Simulation summary

- bulk Janus 3R-MoSeS: r²SCAN average electronic permittivity ε$_{el}$ 12.60, average static dielectric constant 12.9, mean polar optical phonon energy 35 meV, ⟨ħω_ph⟩ 31 meV